Computed values

| Crystal | Symmetry | Method | Result |
|---|---|---|---|
| TaRhIrAl | I-4m2, No. 119 | r2SCAN | energy above the ground-state hull 65 meV/atom; cohesive energy per atom 6.87 eV atom⁻¹; electronic DOS g(EF) 0.21 per eV per atom; bare Sommerfeld coefficient 1.96 mJ/(mol K²); theoretical density 14.07 g/cc; formation energy per atom including spin-orbit coupling -0.846 eV atom⁻¹ |
| Nb8C2N | C2/m, No. 12 | r2SCAN | energy above the ground-state hull 83 meV/atom; cohesive energy per atom 7.02 eV atom⁻¹; electronic DOS g(EF) 0.50 per eV per atom; bare Sommerfeld coefficient 13.1 mJ/(mol K²); theoretical density 7.89 g/cc |
| Sc3Si | Pnma, No. 62 | r2SCAN | energy above the ground-state hull 47 meV/atom; cohesive energy per atom 4.68 eV atom⁻¹; electronic DOS g(EF) 0.55 per eV per atom; bare Sommerfeld coefficient 5.20 mJ/(mol K²); theoretical density 3.09 g/cc |
| Cu6GeTaS8 | P6_3mc, No. 186 | r2SCAN | energy above the ground-state hull 21 meV/atom; cohesive energy per atom 4.23 eV atom⁻¹; electronic DOS g(EF) 0.42 per eV per atom; bare Sommerfeld coefficient 16.0 mJ/(mol K²); theoretical density 4.88 g/cc; formation energy per atom including spin-orbit coupling -0.553 eV atom⁻¹ |
| CeP2 | P2_1/c, No. 14 | r2SCAN | energy above the ground-state hull 1 meV/atom; cohesive energy per atom 4.79 eV atom⁻¹; electronic DOS g(EF) 0.32 per eV per atom; bare Sommerfeld coefficient 2.25 mJ/(mol K²); theoretical density 5.13 g/cc |
| FeNi2PtN | P4/mmm, No. 123 | r2SCAN | energy above the ground-state hull 30 meV/atom; cohesive energy per atom 5.05 eV atom⁻¹; electronic DOS g(EF) 0.51 per eV per atom; bare Sommerfeld coefficient 5.95 mJ/(mol K²); theoretical density 11.52 g/cc; formation energy per atom including spin-orbit coupling -0.157 eV atom⁻¹ |
| Sr7YbIr2O12 | R32 | r2SCAN | energy above the ground-state hull 8 meV/atom; cohesive energy per atom 5.45 eV atom⁻¹; electronic DOS g(EF) 0.39 per eV per atom; bare Sommerfeld coefficient 20.0 mJ/(mol K²); theoretical density 7.10 g/cc; formation energy per atom including spin-orbit coupling -2.601 eV atom⁻¹ |
| U2Mn12P7 | P-6, No. 174 | r2SCAN | energy above the ground-state hull 0.0 meV/atom; cohesive energy per atom 4.17 eV atom⁻¹; electronic DOS g(EF) 0.70 per eV per atom; bare Sommerfeld coefficient 34.4 mJ/(mol K²); theoretical density 7.63 g/cc; formation energy per atom including spin-orbit coupling -0.683 eV atom⁻¹ |
| La4Pd12Cu | Im-3m, No. 229 | r2SCAN | energy above the ground-state hull 0.0 meV/atom; cohesive energy per atom 4.84 eV atom⁻¹; electronic DOS g(EF) 0.22 per eV per atom; bare Sommerfeld coefficient 9.0 mJ/(mol K²); theoretical density 10.01 g/cc |
| Pd5PtCu6 | Cmmm, No. 65 | r2SCAN | energy above the ground-state hull 5 meV/atom; cohesive energy per atom 4.26 eV atom⁻¹; electronic DOS g(EF) 0.67 per eV per atom; bare Sommerfeld coefficient 19.0 mJ/(mol K²); theoretical density 11.57 g/cc; formation energy per atom including spin-orbit coupling -0.126 eV atom⁻¹ |
| CaLa2GaO | P4/mmm, No. 123 | r2SCAN | energy above the ground-state hull 74 meV/atom; cohesive energy per atom 4.64 eV atom⁻¹; electronic DOS g(EF) 0.47 per eV per atom; bare Sommerfeld coefficient 5.55 mJ/(mol K²); theoretical density 5.57 g/cc |
| TaNiCuAl | F-43m, No. 216 | r2SCAN | energy above the ground-state hull 85 meV/atom; cohesive energy per atom 5.31 eV atom⁻¹; electronic DOS g(EF) 0.43 per eV per atom; bare Sommerfeld coefficient 4.08 mJ/(mol K²); theoretical density 10.21 g/cc; formation energy per atom including spin-orbit coupling -0.283 eV atom⁻¹ |